DFT results

Calculations on La3ScN [Pm-3m, #221] with r²SCAN yield an enthalpy of formation of -0.57 eV/atom.
With r²SCAN, we obtain for BaPd3Pb2 [P6mm, #183] an enthalpy of formation of -0.49 eV/atom.